DFT results

formula  symmetry  functional  result
Na2Ni3Se4  No. 69  DFT (r2SCAN)  DOS effective mass m_d* of the conduction band 0.97 m₀; CB effective density of states at room temperature 2.4e+19 cm⁻³; energy separation to the next conduction band 1.20 eV; m_h 1.3 m₀; m*_DOS,h 2.2 m₀; N_V (300 K) 8e+19 cm⁻³
C2H12O4S  P21/c  r2SCAN+rVV10  DOS effective mass m_d* of the conduction band 6.9 m₀; CB effective density of states at room temperature 4.5e+20 cm⁻³; energy separation to the next conduction band 0.00 eV; m_h 10 m₀; m*_DOS,h 8.3 m₀; N_V (300 K) 6e+20 cm⁻³
RaFe2S4  I4/m  DFT (r2SCAN)  DOS effective mass m_d* of the conduction band 8.3 m₀; CB effective density of states at room temperature 6e+20 cm⁻³; energy distance to the next-lowest conduction band with the same spin orientation 0.05 eV; m_h 1.9 m₀; m*_DOS,h 6.4 m₀; N_V (300 K) 4.1e+20 cm⁻³
RbCrF4  C2/c  r2SCAN+U  DOS effective mass m_d* of the conduction band 3.4 m₀; CB effective density of states at room temperature 1.6e+20 cm⁻³; energy distance to the next-lowest conduction band with the same spin orientation 0.92 eV; VB1–VB2 splitting in the spin channel of the VBM 0.00 eV